Calculated properties

Cl6CoRbRh (C2) / r2SCAN+U+rVV10 / Js: 0.14 T
MnTi (Pm-3m), double counting: fixed, bands: r2scan, kelvin: 600 / r2SCAN+DMFT at 600 K with a fixed double counting / DMFT magnetic-ion character of the band-edge states (lesser of the two edge values, 0 if there is no gap or a broad band defines it): 0.00 %
Mg2CdSe3 (Cc), Se vacancy, site 4a at 0.37 0.09 0.12 / DD-RSH-CAM / (2+/0) transition level above the valence band: 2.16 eV / (2+/0) transition level below the conduction band: 1.51 eV
Al5InP6 (P3m1) / DFT (LDA) / CBM effective mass: 0.39 m_0
Lu6In2O (Fm-3m) / DFT-PBEsol / enthalpy of formation: -0.88 eV/atom
AuIn5Sc (P4/mmm) / DFT-r2SCAN / lattice parameter a: 4.752 Å / cell parameter along the c axis: 7.259 Å / crystal density: 8.267 g/cm³ / mean nearest-neighbor separation: 2.934 Å
FeNiPt4 (Cmmm) / DFT-r2SCAN / total magnetic moment per atom: 0.96 Bohr magnetons per atom
Ba4BiSe2 (I41/amd) / r2SCAN+rVV10 / shortest Ba–Se bond length: 3.21 Å / shortest Ba–Bi bond length: 3.47 Å
HfO4Sn (I-4m2) / DFT-HSE06 / computed bandgap energy: 4.88 eV
Cs3F6K2Tl (C2/m) / r2SCAN+SOC / SOC-induced valence-band spin splitting: 0.00 meV / valence-band linear Rashba/Dresselhaus spin-splitting coefficient: 0.00 eV Å / conduction-band spin splitting Δc: 0.00 meV / conduction-band spin-splitting coefficient α: 0.00 eV Å
AlO3Si (P-31m), V_O center / r2SCAN with HSE06 band edges / photoluminescence linewidth at 300 K for recombination of a conduction-band electron with the defect in charge state +1: 0.82 eV
Cs2BiGaBr6 (I4/m) / r2SCAN+rVV10 / ΔE(VB1–VB2): 2.49 eV